ZrPtCu intermetallic (No. 107)
functional: r2SCAN
shear modulus: 61.9 GPa
Young's modulus: 165 GPa
Poisson ratio: 0.34
density: 11.8 g/cm³
hydrostatic bulk modulus: 168 GPa
universal anisotropy index: 0.95

SrMg3Al8 intermetallic (No. 156)
functional: r2SCAN
shear modulus: 29.1 GPa
Young's modulus: 75.3 GPa
Poisson ratio: 0.29
density: 2.64 g/cm³
hydrostatic bulk modulus: 60.9 GPa
universal anisotropy index: 0.10

Ba3Al2F12 (barium aluminum fluoride) (No. 58)
functional: r2SCAN
shear modulus: 33.9 GPa
Young's modulus: 86.7 GPa
Poisson ratio: 0.28
density: 4.83 g/cm³
hydrostatic bulk modulus: 65.6 GPa
universal anisotropy index: 0.20

Co3AlSi5 (cobalt aluminum silicide) (No. 15)
functional: r2SCAN
shear modulus: 62.8 GPa
Young's modulus: 169 GPa
Poisson ratio: 0.34
density: 4.94 g/cm³
hydrostatic bulk modulus: 181 GPa
universal anisotropy index: 0.41

Mn3Pd3Pt2 (Cmmm)
functional: r2SCAN
shear modulus: 70.6 GPa
Young's modulus: 186 GPa
Poisson ratio: 0.31
density: 12.3 g/cm³
hydrostatic bulk modulus: 167 GPa
universal anisotropy index: 1.0

TiBe2C2 (titanium beryllium carbide) (No. 58)
functional: r2SCAN
shear modulus: 128 GPa
Young's modulus: 293 GPa

Ti4TaNb2 (P-1)
functional: r2SCAN
shear modulus: 39.7 GPa
Young's modulus: 109 GPa
Poisson ratio: 0.37
density: 7.54 g/cm³
hydrostatic bulk modulus: 137 GPa
universal anisotropy index: 0.48

Y4Pd3Ga16 intermetallic (No. 123)
functional: r2SCAN
shear modulus: 46.3 GPa
Young's modulus: 119 GPa
Poisson ratio: 0.28
density: 7.09 g/cm³
hydrostatic bulk modulus: 90.7 GPa
universal anisotropy index: 0.15